First-principles data

1. AmTa2O7 (space group No. 12): r²SCAN Am 6d electron count per atom (filled states) 1.2, occupied Am 6d band centre relative to the VBM -3.85 eV, Am 5f electron count per atom (filled states) 5.9, occupied Am 5f band centre relative to the VBM -1.33 eV, Ta 5d electron count per atom (filled states) 2.3, occupied Ta 5d band centre relative to the VBM -4.56 eV
2. YScAg2 (space group No. 123): r²SCAN Y 4d electron count per atom (filled states) 2.3, occupied Y 4d band centre relative to E_F -2.08 eV, Sc 3d electron count per atom (filled states) 1.8, occupied Sc 3d band centre relative to E_F -1.51 eV, Ag 4d electron count per atom (filled states) 9.7, occupied Ag 4d band centre relative to E_F -5.28 eV
3. Y3Ni2AuIn3 (space group No. 189): r²SCAN Y 4d electron count per atom (filled states) 2.1, occupied Y 4d band centre relative to E_F -2.03 eV, Ni 3d electron count per atom (filled states) 8.9, occupied Ni 3d band centre relative to E_F -1.54 eV, Au 5d electron count per atom (filled states) 9.5, occupied Au 5d band centre relative to E_F -5.27 eV
4. La2ScSb2 (space group No. 127): r2SCAN+rVV10 Sb 5s electron count per atom (filled states) 1.5, occupied Sb 5s band centre relative to E_F -9.57 eV, Sb 5p electron count per atom (filled states) 3.7, occupied Sb 5p band centre relative to E_F -2.88 eV
5. C28H32N6 (space group P-1): r2SCAN+rVV10 C 2p electron count per atom (filled states) 2.8, occupied C 2p band centre relative to the VBM -5.05 eV, H 1s electron count per atom (filled states) 0.7, occupied H 1s band centre relative to the VBM -5.57 eV, N 2p electron count per atom (filled states) 3.5, occupied N 2p band centre relative to the VBM -3.61 eV
6. NiIr2Se5 (space group No. 63): r2SCAN+rVV10 Ni 3d electron count per atom (filled states) 8.6, occupied Ni 3d band centre relative to E_F -2.74 eV, Ir 5d electron count per atom (filled states) 7.6, occupied Ir 5d band centre relative to E_F -3.28 eV, Se 4p electron count per atom (filled states) 4.3, occupied Se 4p band centre relative to E_F -3.88 eV
7. Pr2Ni7P4 (space group No. 31): r²SCAN Pr 5d electron count per atom (filled states) 2.4, occupied Pr 5d band centre relative to E_F -3.05 eV, Ni 3d electron count per atom (filled states) 8.9, occupied Ni 3d band centre relative to E_F -2.25 eV, P 3p electron count per atom (filled states) 3.8, occupied P 3p band centre relative to E_F -4.92 eV
8. Ca2NiIrN2 (space group No. 47): r²SCAN Ni 3d electron count per atom (filled states) 8.7, occupied Ni 3d band centre relative to E_F -2.15 eV, Ir 5d electron count per atom (filled states) 7.7, occupied Ir 5d band centre relative to E_F -2.73 eV, N 2p electron count per atom (filled states) 4.4, occupied N 2p band centre relative to E_F -4.67 eV
9. Na3Sm2BiS6 (space group C2/m): r²SCAN Sm 5d electron count per atom (filled states) 1.8, Bi 6s electron count per atom (filled states) 2.0, occupied Bi 6s band centre relative to the VBM -9.38 eV, Bi 6p electron count per atom (filled states) 2.1, S 3p electron count per atom (filled states) 4.9, occupied S 3p band centre relative to the VBM -1.56 eV
10. Cr5Rh6As (space group No. 71): r²SCAN As 4p electron count per atom (filled states) 3.4, occupied As 4p band centre relative to E_F -5.41 eV